ScIn2AlO6 [R3] | r2SCAN | conduction-band effective mass 0.36 mₑ
Ba2CdS3 [Pnma] | r2SCAN+rVV10 | conduction-band effective mass 0.53 mₑ
Sr3SnSe4 [Pmm2] | r2SCAN+rVV10 | conduction-band effective mass 0.29 mₑ
MgCd2HgSe4 [P3m1] | r2SCAN | conduction-band effective mass 0.09 mₑ